Simulation summary

RPBE gives B1 Ti2 [No. 140] (compare: mixture) a volume V from the Hammer–Hansen–Nørskov functional (RPBE) of 13.00 Å³/atom and an energy of formation E_f at the RPBE level of -0.389 eV atom⁻¹.